Computed values

Crystal  Symmetry  Functional  Bulk modulus [GPa]
ordered Cd0.25Zn0.75Se0.25S0.25Te0.5  Cm  DFT-PBE  48
Rb3AuPb2Sn2  Pmmn  r2SCAN+rVV10  17
GdWRu4Si3  P4/nmm  DFT-r2SCAN  199
RbPuO3  I4/mcm  DFT-r2SCAN  87
ordered ZnS0.5Se0.5  P-4m2  DFT-PBEsol  72
SrCd3O4  Pm-3m  DFT-PBEsol  126
MoAg2  Immm  DFT-PBEsol  167
LiIrAl2  Fm-3m  DFT-PBEsol  146
Hf2TiC3  P-3m1  PET-OMAD-S (machine-learned potential)  230
BeZnS2  P-4m2  DFT-PBEsol  88
HfNbC2  P4/mmm  PET-OMAD-S (machine-learned potential)  254
GdCoGa5  P4/mmm  DFT-r2SCAN  95